Computed values

[r2SCAN] Sr3Pd6Bi2Sb (space group P-3m1): conventional cell volume = 288.5 Å³, number of formula units Z = 1, volume per atom = 24.04 Å³
[r2SCAN+rVV10] FHfN (space group R-3m): volume of the unit cell (hexagonal axes) = 205.4 Å³, number of formula units Z = 6, volume per atom = 11.41 Å³
[AM05] B19 MoRh (space group Pmma): unit cell volume = 56.72 Å³, number of formula units Z = 2
[r2SCAN] CNVW (space group Pmm2): volume of the conventional unit cell = 38.16 Å³, number of formula units Z = 1
[MACE-MPA-0 (machine-learned potential)] Pt2Re (space group I41/amd): volume of the unit cell (Z = 8) = 369.1 Å³
[r2SCAN] C2VW (space group P63/mmc): volume of the unit cell = 155.7 Å³, number of formula units Z = 4
[PBEsol] Cr3MoAs4 (space group P2/m): unit cell volume (Z = 1) = 125.2 Å³, volume per atom = 15.65 Å³
[PET-OMAD-S+D3(BJ) (machine-learned potential)] ordered Si0.25Ge0.75SSe (space group P1): volume of the conventional unit cell = 271.3 Å³, number of atoms in the cell = 12, volume per atom = 22.61 Å³
[r2SCAN] AlCu3O6Sc2 (space group P6322): unit cell volume (Z = 2) = 281.5 Å³
[r2SCAN+rVV10] Ba3N4 (space group C2): volume of the unit cell = 344.7 Å³, number of formula units Z = 2, volume per atom = 24.62 Å³
[r2SCAN] AlGeNdO6Sr (space group C2/c): cell volume (40 atoms) = 432.8 Å³, volume per atom = 10.82 Å³
[HSE06] MoNbTaW (space group F-43m): conventional cell volume = 265.1 Å³, number of formula units Z = 4, volume per atom = 16.57 Å³
[r2SCAN] InLiO8Te2 (space group C2/c): conventional cell volume = 555.8 Å³, number of formula units Z = 4
[vdW-DF3-opt2] Au2HgHoPt4 (space group I4/mmm): unit cell volume = 276.5 Å³, number of atoms in the cell = 16, volume per atom = 17.28 Å³
[r2SCAN] Ta2TiVO8 (space group Cmmm): volume of the conventional unit cell (Z = 2) = 268.5 Å³
[r2SCAN] Al8Mn4Sm (space group I4/mmm): unit cell volume = 407.9 Å³, number of formula units Z = 2, volume per atom = 15.69 Å³
[PBEsol] BaSrSnTiO6 (space group Pmmm): cell volume V (Z = 1) = 130.0 Å³
[PBEsol] Ca2In (space group Cmc21): unit-cell volume = 380.8 Å³, number of formula units Z = 4
[PBEsol] Cd4S3Se (space group R-3m): cell volume V (hexagonal axes) = 490.2 Å³, number of formula units Z = 3, volume per atom = 20.43 Å³
[MACE-MPA-0 (machine-learned potential)] β-quartz GeO2: unit cell volume = 150.9 Å³, number of formula units Z = 3, volume per atom = 16.77 Å³
[r2SCAN] Sr3Ag3Sn (space group C2/m): volume of the conventional unit cell (28 atoms) = 876.4 Å³
[Stillinger-Weber (force field)] Cd3Hg3Se5Te (space group P3m1): unit-cell volume = 345.5 Å³, number of formula units Z = 1
[PBEsol] Al6GaP7 (space group I-4m2): unit cell volume = 571.8 Å³, number of atoms in the cell = 28
[PBE] Li2TaNbO6 (space group R3): volume of the conventional unit cell (hexagonal axes) = 326.9 Å³, number of formula units Z = 3, volume per atom = 10.90 Å³
[PBEsol] FeNa2O6Rh (space group R3): volume of the conventional unit cell (hexagonal axes, Z = 3) = 347.4 Å³
[r2SCAN] CaOTeZn (space group P63mc): conventional cell volume = 172.1 Å³, number of formula units Z = 2
[r2SCAN] Co5Ta3 (space group Cmmm): unit-cell volume = 206.6 Å³, number of atoms in the cell = 16
[r2SCAN+D4] delta′-Al3Li: unit cell volume (Z = 1) = 63.32 Å³, volume per atom = 15.83 Å³
[vdW-DF-cx] NaCl-type CeS: cell volume V = 177.8 Å³, number of atoms in the cell = 8
[AM05] Mg2Pd3Zn (space group P4/mmm): unit cell volume = 89.47 Å³, number of formula units Z = 1
[MS2] alpha-AlBO4Pb: unit cell volume (Z = 4) = 321.2 Å³
[r2SCAN] SbTi2 (space group P63/mmc): volume of the conventional unit cell = 108.6 Å³, number of formula units Z = 2, volume per atom = 18.11 Å³